Calculated properties

crystal  symmetry  functional  result
FeP₂(101)/SrTiO₃(110), lattice match 2  -  r2SCAN+rVV10  interfacial work of separation 1.15 J/m²; shortest interatomic distance across the interface 1.68 Å; dipole potential step across the interface 1.11 eV
CsSCN  Pnma  r2SCAN+rVV10  G_iso 5.99 GPa; isotropic Young's modulus 16.0 GPa; orientation-averaged Poisson's ratio 0.338; c11 21.1 GPa; c12 8.6 GPa; c13 18.0 GPa